According to BEEF-vdW, CdTiO3 (R3c, No. 161) has a unit cell volume (hexagonal axes) of 358.1 Å³, a number of atoms in the cell of 30 and a volume per atom of 11.94 Å³.

According to r2SCAN+rVV10, ZrSe2 (P63mc) has a unit cell volume of 156.0 Å³, a number of atoms in the cell of 6 and a volume per atom of 26.00 Å³.

According to r2SCAN, UNiPN (P4/nmm) has a volume of the conventional unit cell of 112.6 Å³ and a number of formula units Z of 2.

At the HSE06 level, LiTiIrSn (F-43m, No. 216) shows a cell volume V (16 atoms) of 244.0 Å³.

At the optB88-vdW level, orthorhombic GdScO3 shows a cell volume V (20 atoms) of 252.2 Å³.

At the PBE level, HfSn3O8 (P3m1) shows a unit cell volume (12 atoms) of 356.0 Å³ and a volume per atom of 29.66 Å³.

At the PBEsol level, Ta3NbW2Co2 (Pmm2) shows a unit-cell volume of 122.0 Å³, a number of formula units Z of 1 and a volume per atom of 15.26 Å³.

At the r2SCAN level, TaCoB (Pmmn, No. 59) shows a unit-cell volume of 325.2 Å³ and a number of atoms in the cell of 30.

According to r2SCAN+rVV10, K2Na2PdH4 (I4mm, No. 107) has a unit cell volume of 316.8 Å³ and a number of atoms in the cell of 18.

At the r2SCAN level, Ba3GeO (Pnma, No. 62) shows a unit cell volume of 621.2 Å³ and a number of formula units Z of 4.

According to r2SCAN, RhPt3 (I4/mmm, No. 139) has a volume of the unit cell of 119.2 Å³ and a number of formula units Z of 2.

At the LDA level, Ga3AsSb2 (P3m1, No. 156) shows a unit cell volume of 155.3 Å³ and a number of atoms in the cell of 6.

At the r2SCAN level, Ag2Se (Pn-3m) shows a unit-cell volume of 179.8 Å³, a number of formula units Z of 2 and a volume per atom of 29.97 Å³.

At the r2SCAN+rVV10 level, AgBr (Cmcm, No. 63) shows a cell volume (8 atoms) of 190.0 Å³ and a volume per atom of 23.75 Å³.

According to LDA+SOC, SnSSe (P63mc) has a unit cell volume of 132.1 Å³, a number of atoms in the cell of 6 and a volume per atom of 22.01 Å³.

According to rev-vdW-DF2, MoTaC2 (P63/mmc, No. 194) has a volume of the conventional unit cell of 88.04 Å³ and a number of atoms in the cell of 8.